Computed values

With r²SCAN+rVV10, we obtain for TlScTe2 in I4/mcm, no. 140 a crystal density of 6.27 g/cm^3, an E_hull (compound itself excluded from the hull) of 173 meV per atom and an E_coh of 3.80 eV atom⁻¹.

With r²SCAN, we obtain for CaBeO2 in P3121, no. 152 a crystal density of 3.21 g/cm^3, an E_hull (compound itself excluded from the hull) of 33 meV per atom and an E_coh of 5.96 eV atom⁻¹.

Calculations on RbIrS2 in R-3m, no. 166 with r²SCAN yield a crystal density of 6.73 g/cm^3, an E_hull (compound itself excluded from the hull) of -26 meV per atom and an E_coh of 4.28 eV atom⁻¹.

With r²SCAN+U+rVV10, we obtain for Mo3Cl7 in C2/m, no. 12 a crystal density of 3.36 g/cm^3 and an E_hull (compound itself excluded from the hull) of 166 meV per atom.